DFT results

We ran WC on ZrCo6Si6 (space group P6/mmm) and found that its cell volume V is 153.9 Å³ and its number of atoms in the cell is 13.

When Hg2Mg2S3Te (space group Cm) is calculated with PBEsol, the cell volume V (16 atoms) is 419.9 Å³.

We ran PBEsol on Zr2WVN4 (space group Cm) and found that its cell volume V is 171.0 Å³ and its number of formula units Z is 2.

We ran r2SCAN on ScZrCS (space group P-6m2) and found that its cell volume V (8 atoms) is 123.1 Å³.

We ran MACE-MPA-0 (machine-learned potential) on CaPt3B (space group P-6m2) and found that its cell volume V is 79.17 Å³ and its number of formula units Z is 1.

We ran r2SCAN+D3(BJ) on Li2SnI6 (space group R-3) and found that its cell volume V (hexagonal axes) is 927.1 Å³ and its number of formula units Z is 3.

We ran SevenNet-l3i5 (machine-learned potential) on hexagonal delafossite YCuO2 and found that its cell volume V is 125.9 Å³ and its number of atoms in the cell is 8.

We ran r2SCAN on InGeRuO6 (space group P-31c) and found that its cell volume V (Z = 2) is 198.9 Å³ and its volume per atom is 11.05 Å³.

When SbB5N6 (space group Amm2) is calculated with PBE+D3(BJ), the cell volume V (Z = 2) is 250.2 Å³.

When Na2Li2SnO4 (space group C2/m) is calculated with TM (remark: doubtful: the cell isn't fully relaxed), the cell volume V is 212.8 Å³ and the number of formula units Z is 2.

We ran r2SCAN on HfTaC2 (space group P4/mmm) and found that its cell volume V (4 atoms) is 47.07 Å³ and its volume per atom is 11.77 Å³.

When Ra2ZnGe2O7 (space group P-421m) is calculated with r2SCAN, the cell volume V is 409.0 Å³ and the number of formula units Z is 2.

When K15Gd2Bi3 (space group P-3m1) is calculated with r2SCAN, the cell volume V is 1293 Å³ and the number of formula units Z is 1.

We ran r2SCAN on Cu3In (space group P63/mmc) and found that its cell volume V is 110.7 Å³ and its number of atoms in the cell is 8.

When HfRh4In2Si (space group P4/mmm) is calculated with optB88-vdW, the cell volume V is 128.3 Å³ and the number of atoms in the cell is 8.

When BaMn2O8 (space group P-3m1) is calculated with r2SCAN+D3(BJ), the cell volume V is 180.1 Å³ and the number of atoms in the cell is 11.

We ran r2SCAN+rVV10 on CeYBr6 (space group C2/m) and found that its cell volume V is 558.4 Å³, its number of formula units Z is 2 and its volume per atom is 34.90 Å³.

We ran MACE-MPA-0 (machine-learned potential) on Ir4GeSi (space group P-6m2) and found that its cell volume V is 85.33 Å³ and its number of atoms in the cell is 6.

When CsBaInI4 (space group P212121) is calculated with r2SCAN, the cell volume V is 1333 Å³ and the number of atoms in the cell is 28.

When TiO (space group P63/mmc) is calculated with LDA, the cell volume V is 36.41 Å³ and the number of formula units Z is 2.

When Hf2Au (space group I4/mmm) is calculated with vdW-DF3-opt2, the cell volume V is 120.3 Å³ and the number of formula units Z is 2.

We ran r2SCAN on Ba5SrAuScHf2Ti2O18 (space group P3m1) and found that its cell volume V is 423.6 Å³ and its number of formula units Z is 1.

We ran MACE-MPA-0+D3(BJ) (machine-learned potential) on GaSF (space group P3m1) and found that its cell volume V is 61.35 Å³ and its number of atoms in the cell is 3.

When La2PdO2 (space group I4/mmm) is calculated with r2SCAN, the cell volume V is 206.6 Å³, the number of formula units Z is 2 and the volume per atom is 20.66 Å³.

We ran PBE on HoRhSn (space group P-62m) and found that its cell volume V is 189.2 Å³ and its number of formula units Z is 3.

We ran PBEsol on Rb2K2Pb2SnSi (space group Amm2) and found that its cell volume V (16 atoms) is 642.4 Å³.

We ran HSE06 on SnHf2SiO8 (space group P2/m) and found that its cell volume V is 134.8 Å³ and its number of formula units Z is 1.

When Zn4SSeTe2 (space group Cm) is calculated with PET-OMat-S (machine-learned potential), the cell volume V is 410.5 Å³ and the number of formula units Z is 2.

We ran r2SCAN on Na2CdO2 (space group Cc) and found that its cell volume V (20 atoms) is 295.2 Å³.

When Sr2SnSe4 (space group Ama2) is calculated with r2SCAN, the cell volume V (28 atoms) is 864.9 Å³.

When B3As2Sb (space group Cc) is calculated with PBE, the cell volume V (Z = 4) is 368.4 Å³.

When CuCNSe (space group P63mc) is calculated with PET-OMat-S (machine-learned potential), the cell volume V (8 atoms) is 161.7 Å³.